{"formula": "amorphous BCH (atomic ratio B:C:H = 40:55:5, 2.944 g/cm3)", "xc": "r2SCAN+rVV10", "remark": "a learned potential made the glass; the glass is under strong stress", "pressure [GPa]": 20.4}